rhombohedral In₄AlP₂Sb₃ in R3m by r2SCAN+rVV10 -> conventional cell volume (hexagonal axes) 891.4 Å³, number of formula units Z 3
Nb7Pt in I4/mmm by r2SCAN -> conventional cell volume (Z = 2) 280.8 Å³, volume per atom 17.55 Å³
BaMgS2 in Pnma by HSE06 -> conventional cell volume 420.5 Å³, number of formula units Z 4
tetragonal ZrHfNi₂Ge₄ in P4mm by HSE06 -> conventional cell volume 127.5 Å³, number of formula units Z 1
hexagonal WV₂S₄Se₂ in P6̄m2 by rev-vdW-DF2 -> conventional cell volume (9 atoms) 167.8 Å³
rhombohedral ZnGeN₂ in R3m by RPBE -> conventional cell volume (hexagonal axes) 149.1 Å³, number of atoms in the cell 12
tetragonal LaLu₂Si₆N₁₁ in P4bm by r2SCAN -> conventional cell volume 486.0 Å³, number of atoms in the cell 40
Rb2KTlCl4 in P2/m by PET-OMat-S (machine-learned potential) -> conventional cell volume (Z = 1) 284.5 Å³